Simulation summary

## SnF2 in Pbcn
r2SCAN meta-GGA results
cell volume V (12 atoms): 271.3 Å³
volume per atom: 22.61 Å³